DFT results

SrAl₁.₅Ga₂.₅O₇ (C2/c), random solid solution by HSE06 => calculated Eg (with SOC) 4.75 eV, calculated bandgap bowing coefficient b 0.25 eV
Sr3InO (C2/m) by HSE06 => calculated Eg (with SOC) 0.00 eV